Calculations on TlAlThS4 (space group P21/m) with r2SCAN+rVV10 yield an energy offset between the first and second valence bands of 0.15 eV.